Computed values

Q: What does r²SCAN+D3 give for a-As$_{0.5}$S$_{0.43}$Ga$_{0.07}$ (remark: a learned potential made the glass)?
A: The calculated gap without tail states is 1.596 eV.

Task: estimate the HSE06 result for a-Te$_{0.41}$As$_{0.31}$Sb$_{0.15}$Si$_{0.13}$ (remark: a learned potential made the glass).
Answer: calculated gap without tail states 1.434 eV

Task: estimate the HSE06 result for amorphous Ge38Te62 (remark: a learned potential made the glass).
Answer: calculated gap without tail states 1.163 eV

Task: estimate the HSE06 result for a-S$_{0.533}$Ge$_{0.38}$Te$_{0.087}$ (remark: a learned potential made the glass).
Answer: calculated gap without tail states 2.274 eV

Q: What does HSE06 give for amorphous Ge40Si17Se28.8S14.2 (remark: a learned potential made the glass)?
A: The calculated gap without tail states is 1.766 eV.